{"compound": "Cs2TlAsF6", "space_group": "Fm-3m", "method": "r²SCAN", "electric field gradient Vzz at Cs [×10²¹ V/m²]": 0.00, "electric field gradient Vzz at Tl [×10²¹ V/m²]": 0.00, "electric field gradient Vzz at As [×10²¹ V/m²]": 0.00, "electric field gradient Vzz at F [×10²¹ V/m²]": 7.99, "EFG asymmetry (F)": 0.00}
{"compound": "wurtzite-stannite HgCu2GeS4", "system": "Ho_Hg defect", "method": "r2SCAN with HSE06 band edges", "remark": "4f levels left out", "charge-state transition level (+/0) referenced to the VBM [eV]": 1.18, "charge-state transition level (+/0) under the CBM [eV]": 0.01}
{"compound": "Li2ClBr", "space_group": "#115", "method": "DD-r2SCANH", "computed band gap [eV]": 8.40}
{"compound": "Y2PtCu intermetallic", "space_group": "#11", "method": "r²SCAN", "mean Bader charge on yttrium atoms [e]": 1.64, "mean Bader charge on platinum atoms [e]": -2.17, "mean Bader charge on copper atoms [e]": -1.11}
{"compound": "LiNiGa intermetallic", "space_group": "#194", "method": "r²SCAN", "density of electronic states at εF [per eV per atom]": 0.49}
{"compound": "sodium tantalum vanadium sulfide Na2TaVS4", "space_group": "#187", "method": "r2SCANh", "computed band gap [eV]": 0.60}
{"compound": "ScHfAg6", "space_group": "Pmm2", "method": "r²SCAN", "CIELAB lightness L*": 78, "CIELAB red-green coordinate a*": 0.00, "colour coordinate b*": 10, "CIELAB chroma C*": 10}
{"compound": "LaVSb3", "space_group": "Pbcm", "method": "r2SCAN+rVV10", "Drude plasma energy ħΩ_p [eV]": 3.07, "vF,rms [×10⁵ m/s]": 4.86, "ρ0λ product [×10⁻¹⁶ Ω m²]": 33.2, "minimum unscreened plasma frequency [eV]": 0.80, "maximum Drude plasma frequency [eV]": 3.88, "best-axis ρλ [×10⁻¹⁶ Ω m²]": 21.9}